First-principles data

| compound | symmetry | case | functional | ρ0λ along c [10⁻¹⁶ Ω m²] |
|---|---|---|---|---|
| Au₂ZnGa₂ | P3̄m1 | fixed Pt₂ZnGa₂ cell | DFT (r2SCAN) | 11.04 |
| ordered In₀.₅Ga₀.₅Te | P4/mmm | at 3 GPa | DFT (r2SCAN) | 13.15 |
| Sc₂Rh₃Ge | R3̄m | - | DFT (r2SCAN) | 6.354 |
| La₂GaSi₂Ge | P6̄m2 | - | DFT (r2SCAN) | 18.92 |
| HfV5 | P-3m1 | - | DFT (r2SCAN) | 7.529 |
| Y₂LuInO | P4/mmm | - | DFT (r2SCAN) | 15.90 |